Crystal & Symmetry & Functional & Result \\
\hline
PuVF$_{6}$ & #2 & r2SCAN+U & electron effective mass at 9° from the a axis 7.4 m_0; electron mass 8° off the [011] direction 18 m_0 \\
Mn(OH)Br & #12 & r2SCAN+U+rVV10 & electron m* at 10° relative to the a–b plane normal 0.34 m_0; conduction-band effective mass normal to that direction 0.33 m_0 \\
C$_{5}$H$_{4}$O$_{3}$ & #19 & r2SCAN+rVV10 & electron effective mass along [100] 1.9 m_0; effective mass of electrons along the crystallographic b axis 15 m_0; electron effective mass along c 27 m_0 \\
NiP$_{2}$O$_{6}$ & #15 & r2SCAN+U & electron mass in a direction 8° away from the perpendicular to the b–c plane 47 m_0 \\